Calculated properties

Formula; Space group; System; Functional; Remark; Result; lab value
potassium dysprosium sulfide (KDy3S4); P63/mmc; -; DFT (r2SCAN); -; bulk modulus 67 GPa; -
Pd-Au-Zn compound Pd3Au2Zn2; C2/m; -; DFT (r2SCAN); -; "plasma frequency 6.26 eV; rms Fermi velocity 8.11 ×10⁵ m/s; resistivity times mean free path 10.6 ×10⁻¹⁶ Ω m²; lowest plasma frequency 5.72 eV; highest plasma frequency 6.59 eV; resistivity times mean free path along best axis 9.71 ×10⁻¹⁶ Ω m²"; -
La-Rh-Cu compound La2RhCu; P21/m; -; DFT (r2SCAN); -; states at the Fermi level 0.74 per eV per atom; -
delafossite CuFeO2; -; double counting: following, bands: pbesol, kelvin: 600, wavelength: 633; PBEsol+DMFT at 600 K with no U on the anions, paramagnetic, at long wavelengths; -; long-wave refractive index by DMFT 2.37; -
silver tin phosphide (Ag3SnP7); P21/m; -; DFT (r2SCAN); -; electronic permittivity by r2SCAN 14.29; -
C5H9N2O8Yb; C2221; -; r2SCAN+rVV10; -; "mean Bader charge (N) -1.35 e; mean Bader charge (H) 0.28 e; mean Bader charge (Yb) 2.30 e; mean Bader charge (C) 1.64 e; mean Bader charge (O) -1.29 e"; -
LaZnAsSe; R-3m; -; r2SCAN+rVV10; -; "highest phonon frequency 219 cm-1; highest longitudinal phonon frequency at gamma 219 cm-1; mean phonon frequency 127 cm-1; Debye temperature of the mean phonon frequency 245 K; widest phonon gap 25 cm-1; zero point energy 23.7 meV/atom"; -
aluminum fluoride (AlF3); Cmcm; interstitial F; r2SCAN with HSE06 band edges; -; "unpaired electrons (charge +1) 0.00; unpaired electrons (charge 0) 1; unpaired electrons (charge -1) 0.00"; -
α-Ti; P63/mmc; sheared by +4.5% between the [11-20] and [1-100] axes; MEAM (force field); -; "energy relative to the unstrained cell 5.029 meV/atom; shear stress 2.062 GPa"; -
Cr2Ti3Sb(PO4)6; P1; -; r2SCAN+U; -; magnetisation 0.18 T; -
La-Co-Ag compound La5Co2Ag2; Cmce; -; DFT (r2SCAN); -; energy of formation -0.04 eV/atom; -
GaAlInB2N5; Cm; -; MACE-MPA-0 (machine-learned potential); doubtful: the cell and its end members may not have kept one structure; energy of mixing from GaAl2B2N5 and GaIn2B2N5 in the Cm structure 23.29 meV/atom; -
NaCuHfSe3; Pnma; -; r2SCAN shifted to the HSE06 gap; -; "theoretical onset above band gap 0.19 eV; onset of direct absorption at 10 per μm 2.71 eV; direct absorption at 589 nm 2.1 per μm; efficiency of an ideal solar cell 0.5 μm thick by direct absorption 18.9 %"; -
zinc iridium chloride (ZnIrCl6); C2; -; r2SCAN+rVV10; -; "electrons per atom (filled shells, Zn 3d) 10; band centre from the Fermi level (filled shells, Zn 3d) -5.80 eV; electrons per atom (filled shells, Ir 5d) 7.1; band centre from the Fermi level (filled shells, Ir 5d) -3.02 eV; electrons per atom (filled shells, Cl 3p) 5.4; band centre from the Fermi level (filled shells, Cl 3p) -2.85 eV"; -
Ta6Zn7; R-3m; neutral Zn vacancy, site 3a at 0 0 0, Zn-rich; DFT (r2SCAN); -; defect formation energy 2.23 eV; -
lithium gallium tin oxide (LiGaSn2O6); R3; -; DFT-PBEsol; -; elastic Debye temperature 543.1 K; -
Sc-Cu-Ga compound ScCuGa2; Cmcm; -; DFT (r2SCAN); -; "electrons per atom (filled shells, Sc 3d) 1.8; band centre from the Fermi level (filled shells, Sc 3d) -1.95 eV; electrons per atom (filled shells, Cu 3d) 9.7; band centre from the Fermi level (filled shells, Cu 3d) -3.74 eV; electrons per atom (filled shells, Ga 4s) 1.1; band centre from the Fermi level (filled shells, Ga 4s) -7.02 eV"; -
orthorhombic Sr2ScGaO5; -; temperature: 300, mass of: Ga, mass: 300.0; Boltzmann equation in r2SCAN, with Ga's mass set to 300; -; "share of the lattice thermal conductivity that is tunnelling between modes at 300 K by the Boltzmann equation in r2SCAN, with one element's mass changed 16.15 %; share of the heat-carrying phonons' scattering that is by four-phonon collisions at 300 K by the Boltzmann equation in r2SCAN, with one element's mass changed 9.1 %; free path beyond which half of the heat is carried at 300 K by the Boltzmann equation in r2SCAN, with one element's mass changed 30.0 nm; lattice thermal conductivity along a at 300 K by the Boltzmann equation in r2SCAN, with one element's mass changed 2.69 W/(m K); lattice thermal conductivity along b at 300 K by the Boltzmann equation in r2SCAN, with one element's mass changed 2.95 W/(m K); lattice thermal conductivity along c at 300 K by the Boltzmann equation in r2SCAN, with one element's mass changed 2.97 W/(m K)"; -
zinc hafnium fluoride (ZnHfF6); R-3; -; HSE06+BSE; -; "binding energy of the lowest direct exciton 2.895 eV; energy of the lowest bright exciton 7.345 eV; refractive index at 589 nm with excitons 1.555"; -
scandium zirconium fluoride (ScZr3F15); R-3c; -; DFT (r2SCAN); -; "bulk over shear modulus 1.86; longitudinal sound speed 6.35 km/s; transverse sound speed 3.55 km/s; mean sound speed 3.95 km/s; Debye temperature 510 K; minimum lattice thermal conductivity 1.4 W/(m K)"; -
Ba2CoF6; P-1; at 300 K; r2SCAN+U; -; "frequency below which heat is carried in 100 nm grains (50%) 53 cm-1; frequency below which heat is carried in 100 nm grains (90%) 273 cm-1"; -
scandium cobalt boride (ScCo3B); Pm-3m; -; HISS; doubtful; lowest optical phonon at the zone centre (negative if imaginary) 114.2 cm⁻¹; -
delta-VN; -; -; DFT (r2SCAN); -; energy of formation -1.22 eV/atom; formation enthalpy -217.3 kJ/mol, or -1.126 eV/atom (B1)
Li-Co-Ga compound LiCo2Ga; I4/mmm; -; DFT (r2SCAN); the magnetic order is undecided; "largest atomic moment 1.44 μB; magnetisation 0.66 T; size of the spin polarisation at Fermi level 8 %"; -